Simulation summary

Calculations on rhombohedral NpB₂Si (R3̄m, rhombohedral) with PBEsol yield a density of electronic states g(E) within roughly 0.4 eV on either side of the Fermi level of 1.555 states/eV per atom, a degree of spin polarisation around EF of 69.33 % and a maximum local spin moment of 3.206 μ_B. With HSE06+D3, we obtain for PdTe2O5 (P-421m) a theoretical direct gap Eg^dir of 3.48 eV, a ρ of 5.91 g/cm^3 and an E_hull (compound itself excluded from the hull) of 93 meV/atom. With PBE0, we obtain for Ge vacancy in α-quartz GeO2 (P3121) (remark: v_Ge(-4) may not be converged; v_Ge can rearrange into a lower defect) a (4-/2-) level relative to the valence band maximum of 4.99 eV. With r²SCAN+rVV10, we obtain for Gd2TeSe2 (Immm) a Gd spin moment magnitude (with SOC) of 6.97 μ_B. Calculations on rhombohedral Zn₂TeSe (R3m, rhombohedral) with r²SCAN+rVV10 yield an electron density-of-states effective mass of 0.13 m_0, a Nc at 300 K of 1.2e+18 cm^-3, a spacing of the two lowest CBs of 1.76 eV, a hole effective mass mp* of 0.46 m_0, a hole DOS mass mdh of 1.1 m_0 and a valence band effective density of states Nv at 300 K of 3e+19 cm^-3. Calculations on orthorhombic Nb₂WMo₂ (Cmcm, orthorhombic) with r2SCAN yield a plasma frequency of 7.00 eV, an rms band velocity at the Fermi level of 7.76 ×10⁵ m/s, a ρ·λ of 8.32 ×10⁻¹⁶ Ω m², a minimum plasma frequency of 5.73 eV, a largest principal value of ωp of 7.59 eV and a product of bulk resistivity and mean free path (ρ0λ) along the optimal axis of 7.15 ×10⁻¹⁶ Ω m². Calculations on Fe3(BO3)F3 (P63/m) with r²SCAN+U yield a one-dimensional r.m.s. amplitude of vibration of iron atoms at 298 K of 0.083 Å, a one-dimensional r.m.s. amplitude of vibration of boron atoms at 298 K of 0.075 Å, a one-dimensional r.m.s. amplitude of vibration of oxygen atoms at 298 K of 0.086 Å and a one-dimensional r.m.s. amplitude of vibration of fluorine atoms at 298 K of 0.105 Å. With r²SCAN+U+rVV10, we obtain for monoclinic NpTiCl₆ (C2/m, monoclinic) a nearest-neighbour Ti–Cl distance of 2.44 Å and a nearest-neighbour Np–Cl distance of 2.70 Å. With HSE06, we obtain for C12H14Br2CuN2 (P21/c) a theoretical energy gap of 2.9 eV. Calculations on glassy ZrYHfON (25.4 at.% Zr, 7.9 at.% Y, 6.3 at.% Hf, 30.2 at.% O and 30.2 at.% N) with r²SCAN+rVV10 (remark: a learned potential made the glass) yield a mass density of 6.140 g/cm^3, a Young's modulus E of 135 GPa, a ⟨CN_cation⟩ of 5.78, an avg. bond length of 2.187 Å and a formation energy per atom (E_form) of -2.67 eV per atom. Calculations on rhombohedral TlYbO₂ (R3̄m, rhombohedral) with HSE06 (remark: doubtful) yield a hole eff. mass (directional harmonic avg.) of 0.444 m_0. With r2SCAN, we obtain for trigonal LiTlTiF₆ (P312, trigonal) (+3% equibiaxial strain in (0001), other strain components zero) a strain energy of 4.760 meV/atom and a mean in-plane stress σ∥ (positive = tensile) of 2.104 GPa.